DFT results

Crystal	Space group	System	Method	Median speed (heat carriers along the worst direction) [km/s]	Median lifetime (heat carriers along the worst direction) [ps]
AgGa5Se4S4	P-42m, No. 111	at 300 K	r2SCAN	1.3	67